LiGaSi (F-43m)
functional: PET-OMat-S+D3(BJ) (machine-learned potential)
unit cell volume (12 atoms): 192.8 Å³

Al3Ge2 (P4/mbm)
functional: PET-OMat-S (machine-learned potential)
unit cell volume: 182.4 Å³
number of atoms in the cell: 10

Fr2CuAlF6 (C2/m)
functional: HSEsol
unit cell volume (Z = 2): 383.2 Å³

Sc2WN2O2 (P-6m2)
functional: PBEsol
unit cell volume (Z = 1): 84.08 Å³
volume per atom: 12.01 Å³

Sc2NiGa (P4/mmm)
functional: PBEsol
unit cell volume (4 atoms): 66.84 Å³

EuMg5 (F-43m)
functional: HSE06
unit cell volume (24 atoms): 648.9 Å³

Fe2TeO6 (P42/mnm)
functional: r²SCAN+U
unit cell volume (Z = 2): 194.6 Å³

B2 NiAl (Pm-3m)
functional: r2SCAN
unit cell volume: 23.40 Å³
number of formula units Z: 1

Ni5CoPd3Pt (Pmm2)
functional: EAM (force field)
unit cell volume (10 atoms): 125.8 Å³
volume per atom: 12.58 Å³

WTiS2Se2 (P-6m2)
functional: GFN1-xTB (tight binding)
unit cell volume: 105.9 Å³
number of atoms in the cell: 6

vanadium diboride (Cmmm)
functional: MACE-MPA-0 (machine-learned potential)
unit cell volume: 46.96 Å³
number of formula units Z: 2

rock-salt ScSb (Fm-3m)
functional: PBE
unit cell volume: 203.1 Å³
number of atoms in the cell: 8

Pd2S3 (R-3m)
functional: vdW-DF3-opt1
unit cell volume (hexagonal axes, 15 atoms): 245.0 Å³

CuCd (Pm-3m)
functional: r²SCAN+rVV10
unit cell volume: 30.82 Å³
number of atoms in the cell: 2

Ho2MnOs3 (R-3m)
functional: r2SCAN
unit cell volume (hexagonal axes): 318.1 Å³
number of formula units Z: 3

fcc tantalum metal
functional: PBEsol
unit cell volume: 72.64 Å³
number of atoms in the cell: 4
volume per atom: 18.16 Å³

KCu5S3 (Cmcm)
functional: r2SCAN
unit cell volume (Z = 4): 646.9 Å³

CsRb4Cl5 (Immm)
functional: r2SCAN
unit cell volume: 751.5 Å³
number of atoms in the cell: 20
volume per atom: 37.58 Å³

hafnium nitride iodide (R-3m)
functional: HSE06+D3
unit cell volume (hexagonal axes, 18 atoms): 355.1 Å³

Ni5Zr3Te6 (P3)
functional: r²SCAN+rVV10
unit cell volume: 305.9 Å³
number of formula units Z: 1
volume per atom: 21.85 Å³

Ag2AuVTe4 (P-42m)
functional: r2SCAN
unit cell volume (Z = 1): 255.6 Å³

GaAlN2 (I-42d)
functional: PBE
unit cell volume: 179.2 Å³
number of formula units Z: 4

CdSbO2F (P2_1/m)
functional: rVV10
unit cell volume (10 atoms): 160.3 Å³

Pd4SnBi (F-43m)
functional: PBEsol
unit cell volume (Z = 4): 431.5 Å³

Ta3Ge4Si2 (C222)
functional: PET-OMAD-S (machine-learned potential)
unit cell volume (Z = 2): 275.6 Å³

KCrCl3 (P2/m)
functional: r²SCAN+rVV10
unit cell volume (Z = 2): 301.3 Å³

LiRh2Mg (Fm-3m)
functional: PBEsol
unit cell volume: 215.7 Å³
number of formula units Z: 4

Sr2NiCoO6 (P4/mmm)
functional: PBE
unit cell volume: 114.3 Å³
number of formula units Z: 1

potassium magnesium trichloride (P4/mbm)
functional: r2SCAN
unit cell volume (Z = 2): 241.5 Å³

selenium(IV) oxide (Aea2)
functional: rev-vdW-DF2
unit cell volume: 189.5 Å³
number of atoms in the cell: 12
volume per atom: 15.79 Å³

Sr3HgV12O32 (C2/m)
functional: r²SCAN+U
unit cell volume: 1332 Å³
number of atoms in the cell: 96
volume per atom: 13.87 Å³

bixbyite lanthanum(III) oxide
functional: LAK
unit cell volume: 1512 Å³
number of atoms in the cell: 80
volume per atom: 18.90 Å³